Computed values

SnHgCu2Se2S2 (space group #42), +1.6% (001) biaxial strain by PBEsol -> volume 22.8 Å³/atom
Tl2CrF6 (space group P-3m1) by PBEsol -> net magnetic moment 0.22 μB/atom
CrReFeAl (space group Pmmm) by HSE06 -> theoretical band gap 0.00 eV
AgIr3Y4 (space group #166) by r²SCAN -> permittivity at 633 nm (ε1) -6.1, permittivity at 633 nm (ε2) 13
SrFeRuO6 (space group P312) by r2SCAN+U -> highest phonon frequency 676 cm-1, mean phonon frequency 369 cm-1, Debye temperature of the mean phonon frequency 707 K, widest phonon gap 78 cm-1, zero point energy 68.6 meV/atom, isochoric specific heat at 298 K 0.495 J/(g K)
TlCoMnCl6 (space group P1) by r2SCAN+U+rVV10 -> effective density of valence states at 300 K 5e+19 per cm³, distance to the next valence band of its spin 0.30 eV, distance to the valence top of the other spin 0.01 eV
Cu2NaK2Cl6 (space group #12) by HSE06 -> theoretical least direct gap 0.40 eV
SF7B (space group #62) by r2SCAN+rVV10 -> electrons per atom (filled shells, B 2p) 0.8, band centre from the valence band top (filled shells, B 2p) -4.03 eV, electrons per atom (filled shells, S 3p) 1.8, band centre from the valence band top (filled shells, S 3p) -6.19 eV, electrons per atom (filled shells, F 2p) 5.3, band centre from the valence band top (filled shells, F 2p) -2.98 eV
In2RhLa (001) surface (space group #63), 4.0 Å thick film by r2SCAN+SOC (remark: doubtful) -> density of states within about 0.2 eV of the Fermi level 1.464 states/eV per atom
Dy3Ni19B10 (space group C2/m) by r²SCAN -> states at the Fermi level 0.52 per eV per atom
YIrF7 (space group P21/c), (100) surface, ending in F over F, from the bulk band edges by HSE06 -> surface electron affinity 6.96 eV
LaRu4B4 (space group P42/n), neutral La vacancy, La-rich by r²SCAN -> unrelaxed formation energy 5.72 eV, change of net moment 0.0 μB